Simulation summary

Q: What does r²SCAN give for triclinic HfMn₁₁B (space group P1)?
A: The total spin moment M_spin with spin–orbit coupling (SOC) is 3.36 μB per formula unit.